Computed values

1. CuNb (space group Pm-3m, no. 221): r2SCAN meta-GGA unit cell volume 30.35 Å³, number of atoms in the cell 2, volume per atom 15.18 Å³
2. rock-salt TlBr (space group Fm-3m): r2SCAN+rVV10 unit cell volume 287.8 Å³, number of formula units Z 4
3. GeSi2P4 (space group P21/m): PET-OMat-S (machine-learned potential) unit cell volume (Z = 2) 315.8 Å³, volume per atom 22.56 Å³
4. Nb3N2 (space group Immm, no. 71): r2SCAN+rVV10 unit cell volume 122.9 Å³, number of formula units Z 2
5. Al2CO (space group R-3m, no. 166): r2SCAN meta-GGA unit cell volume (hexagonal axes, 24 atoms) 237.0 Å³
6. Hf4Au4In3Ga (space group P-43m, no. 215): HSE06 hybrid DFT unit cell volume (12 atoms) 260.4 Å³
7. Cr2GaC (space group C2/m, no. 12): DFT (PBEsol) unit cell volume 87.68 Å³, number of formula units Z 2
8. In4Ga2Se5S (space group P3m1, no. 156): HSE06+D3 unit cell volume (Z = 1) 333.0 Å³
9. PbSiGe2 (space group P-4m2, no. 115): DFT (PBEsol) unit cell volume 103.4 Å³, number of atoms in the cell 4
10. Cd2HgTe3 (space group C222, no. 21): PET-OMAD-S (machine-learned potential) unit cell volume (24 atoms) 825.2 Å³, volume per atom 34.38 Å³
11. Be2B2O5 (space group Cmc21, no. 36): r2SCAN meta-GGA unit cell volume (36 atoms) 257.4 Å³
12. In3Ga2P5 (space group Imm2, no. 44): DFT (PBEsol) unit cell volume 463.0 Å³, number of formula units Z 2, volume per atom 23.15 Å³
13. BaMgF4 (space group Cmcm, no. 63): MACE-MPA-0 (machine-learned potential) unit cell volume 366.7 Å³, number of formula units Z 4
14. HfNiSi2 (space group Pmn21, no. 31): r2SCAN meta-GGA unit cell volume (8 atoms) 111.3 Å³
15. Zn4SiGe3N8 (space group P1, no. 1): r2SCAN meta-GGA unit cell volume (16 atoms) 186.4 Å³, volume per atom 11.65 Å³
16. Cs3AuI2 (space group I4/mmm, no. 139): r2SCAN+rVV10 unit cell volume 639.3 Å³, number of formula units Z 2, volume per atom 53.27 Å³
17. TiSe (space group P63/mmc, no. 194): MACE-MPA-0 (machine-learned potential) unit cell volume 69.12 Å³, number of atoms in the cell 4
18. TiCoGa2 (space group Cmcm, no. 63): r2SCAN meta-GGA unit cell volume 223.2 Å³, number of formula units Z 4, volume per atom 13.95 Å³
19. Ta2CoMo6 (space group C2/m, no. 12): HSE06 hybrid DFT unit cell volume (18 atoms) 281.8 Å³
20. CdMg2CoO4 (space group Pm): PET-OMat-S (machine-learned potential) unit cell volume (Z = 1) 106.9 Å³, volume per atom 13.36 Å³
21. Hf3S4Se2 (space group Cm, no. 8): PBE+D3(BJ) unit cell volume 404.7 Å³, number of formula units Z 2
22. Mo2VSe6 (space group C2/m, no. 12): rev-vdW-DF2 unit cell volume 373.5 Å³, number of atoms in the cell 18
23. B2 HfRu: DFT (PBEsol) unit cell volume 32.86 Å³, number of atoms in the cell 2
24. HgMg3TeSe3 (space group R3m, no. 160): LAK unit cell volume (hexagonal axes) 708.2 Å³, number of formula units Z 3
25. Ta4TiWMo10 (space group Cmmm, no. 65): PET-OMat-S (machine-learned potential) unit cell volume (32 atoms) 522.4 Å³
26. Ni4O(PO4)2 (space group P21/c): r2SCAN+U unit cell volume (Z = 4) 627.0 Å³
27. MnZn4S5 (space group P63mc, no. 186): SevenNet-0 (machine-learned potential) unit cell volume (Z = 2) 412.0 Å³
28. InAlS3 (space group R-3, no. 148): r2SCANh unit cell volume (hexagonal axes, 30 atoms) 585.6 Å³
29. ScGaAl (space group Pnma, no. 62): r2SCAN meta-GGA unit cell volume (12 atoms) 215.8 Å³
30. Sr2ZrTiO6 (space group C2/m, no. 12): HSE06 hybrid DFT unit cell volume 256.9 Å³, number of formula units Z 2
31. ZrBr4 (space group P2/c, no. 13): rev-vdW-DF2 unit cell volume (Z = 2) 324.3 Å³
32. Cs3AgO (space group P63/mmc, no. 194): DFT-LDA unit cell volume 352.6 Å³, number of formula units Z 2, volume per atom 35.26 Å³